| formula | space group | theory | result |
|---|---|---|---|
| Nb₅MoSb₂ | P4̄m2 | r2SCAN meta-GGA | cell volume (8 atoms) 144.2 Å³ |
| MnRh₅Zn₆ | Immm | r2SCAN meta-GGA | unit cell volume 323.0 Å³; number of atoms in the cell 24 |
| β-NbNO | - | PET-OMAD-S (machine-learned potential) | volume of the conventional unit cell 127.0 Å³; number of atoms in the cell 12 |
| PtGeS | Pca21 | r2SCAN meta-GGA | unit cell volume 205.3 Å³; number of formula units Z 4; volume per atom 17.11 Å³ |
| Ca₃RhCrO₆ | R3̄c | PBE+U | volume of the unit cell (hexagonal axes, Z = 6) 799.9 Å³; volume per atom 12.12 Å³ |
| CsYCdN₂ | P222 | MACE-MPA-0 (machine-learned potential) | cell volume 261.7 Å³; number of atoms in the cell 10 |
| WMo4Rh5 | P4/mmm | r2SCAN meta-GGA | conventional cell volume 145.2 Å³; number of formula units Z 1; volume per atom 14.52 Å³ |
| Pb₂HfNbO₆ | P4/mmm | SevenNet-l3i5 (machine-learned potential) | cell volume (Z = 1) 141.6 Å³; volume per atom 14.16 Å³ |
| Lu₂CdO₄ | Fd3̄m | r2SCAN meta-GGA | cell volume V (56 atoms) 818.7 Å³ |
| YHfNO2 | I212121 | optB88-vdW+U | volume of the unit cell (20 atoms) 262.6 Å³; volume per atom 13.13 Å³ |
| La2Sc4Sb2S | Cm | r²SCAN+D3(BJ) | unit-cell volume 464.3 Å³; number of formula units Z 2 |
| Ti₆GaSi | P6̄m2 | r2SCAN meta-GGA | cell volume (8 atoms) 126.3 Å³ |
| AgRu₃ | Pm3̄m | DFT (PBEsol) | unit-cell volume (4 atoms) 56.42 Å³ |
| KNaIn2F6 | Pc | r²SCAN+rVV10 | cell volume V (20 atoms) 310.2 Å³ |
| Ta₂TeS₃ | Imm2 | r2SCAN meta-GGA | unit cell volume 553.0 Å³; number of formula units Z 4 |
| Li₂H₃IO₆ | P2₁/m | r²SCAN+rVV10 | unit cell volume (Z = 2) 216.0 Å³ |
| ordered Mg₀.₅Cd₀.₅S₀.₂₅Te₀.₇₅ | Cm | PET-MAD-S 1.6 (machine-learned potential) | unit cell volume 504.2 Å³; number of atoms in the cell 16 |
| CaScSb | I4/mmm | PET-OMAD-S (machine-learned potential) | volume of the conventional unit cell (12 atoms) 317.4 Å³ |
| titanite-type CaSi₂O₅ | C2/c | vdW-DF-cx | unit cell volume (32 atoms) 323.2 Å³ |
| Cs2HF | R-3m | DFT-LDA | unit cell volume (hexagonal axes) 325.1 Å³; number of formula units Z 3; volume per atom 27.09 Å³ |
| PtPd₄NiSi₃ | Pm | DFT (PBEsol) | unit-cell volume 122.6 Å³; number of formula units Z 1 |
| CsS | P6̄m2 | PET-OMAD-S (machine-learned potential) | unit cell volume 148.1 Å³; number of atoms in the cell 4 |
| PtNi₃Al₄ | Cmmm | DFT (PBEsol) | unit cell volume (16 atoms) 198.4 Å³ |
| cubic Mg₃P₂ | - | r²SCAN+rVV10 | volume of the conventional unit cell 1722 Å³; number of formula units Z 16 |